Sn3WO6 [C2/c] / r²SCAN+rVV10 / bulk modulus divided by modulus of rigidity: 1.75 / P-wave velocity VP: 3.03 km/s / transverse wave speed cT: 1.72 km/s / mean sound speed: 1.92 km/s / Debye temp.: 225 K / minimum lattice thermal conductivity κ_min: 0.56 W m-1 K-1
K3NaMg2Si2O8 [Pca21], (100) slab / r²SCAN+rVV10 / surface energy per unit area: 1.03 J/m2
Sc8CP3Se3 [R-3m] / DFT (r2SCAN) / 400–700 nm absorption cross section per volume of a sphere in water in the small-particle limit: 11 μm²/μm³ / 700–1350 nm absorption cross section per volume of a sphere in water in the small-particle limit: 14 μm²/μm³
gamma-tritin tetranitride / r²SCAN with HSE06 band edges / p-type pinning energy E_pin(p) − E_VBM: 0.53 eV / depth of the n-type pinning level below EC: -1.97 eV
CdGa2SnAs4 [I-42m] / r²SCAN+rVV10 / mean Bader basin volume V_Bader of Cd: 22.5 Å^3 / mean Bader basin volume V_Bader of Ga: 17.2 Å^3 / mean Bader basin volume V_Bader of Sn: 24.5 Å^3 / mean Bader basin volume V_Bader of As: 29.9 Å^3
KBi(CO3)2 [C2/c] / DFT (r2SCAN) / C 2p orbital occupancy per atom: 1.4 / mean energy of the filled carbon 2p states measured from the valence band edge: -5.72 eV / O 2p orbital occupancy per atom: 4.8 / mean energy of the filled oxygen 2p states measured from the valence band edge: -3.00 eV
amorphous Si52Li35Al13 oxide / r²SCAN+rVV10 (remark: a learned potential made the glass) / material density: 2.364 g/cc / Young's modulus (Y): 69.580 GPa / mean cation coordination number: 3.964 / mean bond length: 1.782 Å / E_form: -2.879 eV atom⁻¹
GdNi(SO4)(OH)3 [Pnma] / r²SCAN+U / distance to the convex hull: 0.0 meV per atom / D_calc: 4.55 g/cc